Calculated properties

Formula	Space group	Method	States at the Fermi level [per eV per atom]
Pd8Sn2Bi	Immm	r2SCAN	0.38
Co2Ni5Pd4	C2/m	r2SCAN	0.90
Y2WRu5B2	P4/mbm	r2SCAN	0.52
Y2MgIn	P4/mmm	r2SCAN	0.69
Sr2Pt5Ge3	Ibam	r2SCAN	0.39
Sr3Nb4O12	Im-3	r2SCAN	0.20
Mg17CuAl11	Cm	r2SCAN	0.31
MnFeCo6	Amm2	r2SCAN	0.70
YRuAl	Pnma	r2SCAN	0.64
Ti4AuGaN2	P-6m2	r2SCAN	0.52
Ba2ZnSbSe5	Cmc2_1	r2SCAN+rVV10	0.36
ZnIn6Sn2	C2/m	r2SCAN	0.42
Ti2NbV	F-43m	r2SCAN	0.82
La2Au4Ge3Sb	P-4m2	r2SCAN	0.43
LaYFe10	Pmmm	r2SCAN	0.77
LaNi3In2	P-62m	r2SCAN	0.82
ZrInBi2	P4/mmm	r2SCAN+rVV10	0.43
Ni2RhCu5	Pbam	r2SCAN	0.67
Pd8Si2As	C2/m	r2SCAN	0.35
BaCaZn17	R3m	r2SCAN	0.33
TaNbPdPt	P4mm	r2SCAN	0.55
Y4In5Ga2	P2/m	r2SCAN	0.51
BaZnSn	P6_3/mmc	r2SCAN	0.16
Y4CoGa3	Pmm2	r2SCAN	0.64